{"formula": "YAP (AlO3Y)", "xc": "DD-r2SCANH with spin-orbit coupling", "excess of the least direct gap over the band gap by DD-r2SCANH [eV]": 0.00}
{"formula": "S4Sc2Sr", "sg": "Pnma", "xc": "DD-r2SCANH with spin-orbit coupling", "excess of the least direct gap over the band gap by DD-r2SCANH [eV]": 0.00}